Within r²SCAN+rVV10, TlBaPSe4 [P21/m, #11] is found to have a ΔE(VB1–VB2) of 0.08 eV.

Within r²SCAN+rVV10, LaTeBr [Pnma, #62] is found to have a ΔE(VB1–VB2) of 0.17 eV.

Li4SrAs2 [R-3m, #166] was studied in DFT-r2SCAN, where its ΔE(VB1–VB2) equals 0.00 eV.

Na3Sr2TaO6 [C2/m] was studied in DFT-r2SCAN, where its ΔE(VB1–VB2) equals 0.03 eV.

LiGaF4 [Cmmm, #65] was studied in DFT-r2SCAN, where its ΔE(VB1–VB2) equals 0.22 eV.

Sr2CdO2Cl2 [C2/m, #12] was studied in DFT-r2SCAN, where its ΔE(VB1–VB2) equals 0.00 eV.

NaAgZn2F6 [C2/c, #15] was studied in DFT-r2SCAN, where its ΔE(VB1–VB2) equals 0.00 eV.

BiSbSeBr [R-3m, #166] was studied in r²SCAN+rVV10, where its ΔE(VB1–VB2) equals 0.00 eV.

CsB3O3F2(OH)2 [P21/c, #14] was studied in DFT-r2SCAN, where its ΔE(VB1–VB2) equals 0.00 eV.

KCaZnBr5 [C2/c, #15] was studied in r²SCAN+rVV10, where its ΔE(VB1–VB2) equals 0.03 eV.

Within r²SCAN+rVV10, HgGa2Se3S [P1, #1] is found to have a ΔE(VB1–VB2) of 0.00 eV.

Within DFT-r2SCAN, La2ZnTi2O8 [P-4m2] is found to have a ΔE(VB1–VB2) of 0.00 eV.

Na4HfTe4 [I-42m, #121] was studied in r²SCAN+rVV10, where its ΔE(VB1–VB2) equals 0.00 eV.

Within r²SCAN+rVV10, Na2TlAsBr6 [R3, #146] is found to have a ΔE(VB1–VB2) of 0.98 eV.

C11H12N4S2 [P-1, #2] was studied in r²SCAN+rVV10, where its ΔE(VB1–VB2) equals 0.03 eV.

Na7O2BrCl2 [I4/mmm, #139] was studied in DFT-r2SCAN, where its ΔE(VB1–VB2) equals 0.00 eV.